When CsTe₂O₆ in No. 227 is calculated with DFT-r2SCAN, the energy above the convex hull is 9 meV/atom, the atomization energy per atom is 3.75 eV per atom, the electronic density of states at the Fermi level N(EF) is 0.03 per eV per atom, the γ_bare is 0.72 mJ/(mol K²), the mass per unit volume is 5.64 g cm⁻³ and the formation enthalpy with spin-orbit coupling is -1.264 eV per atom.
When Rh₃Al₅ in No. 65 is calculated with DFT-r2SCAN, the energy above the convex hull is 106 meV/atom, the atomization energy per atom is 5.13 eV per atom, the electronic density of states at the Fermi level N(EF) is 0.35 per eV per atom, the γ_bare is 6.56 mJ/(mol K²) and the mass per unit volume is 6.64 g cm⁻³.
When TaV2Pt in P42/mmc is calculated with DFT-r2SCAN, the energy above the convex hull is 38 meV/atom, the atomization energy per atom is 6.19 eV per atom, the electronic density of states at the Fermi level N(EF) is 0.84 per eV per atom, the γ_bare is 7.88 mJ/(mol K²), the mass per unit volume is 13.04 g cm⁻³ and the formation enthalpy with spin-orbit coupling is -0.454 eV per atom.
We ran DFT-r2SCAN on AgAu₂Zn₃ in No. 65 and found that its energy above the convex hull is 11 meV/atom, its atomization energy per atom is 2.53 eV per atom, its electronic density of states at the Fermi level N(EF) is 0.22 per eV per atom, its γ_bare is 3.06 mJ/(mol K²), its mass per unit volume is 12.39 g cm⁻³ and its formation enthalpy with spin-orbit coupling is -0.178 eV per atom.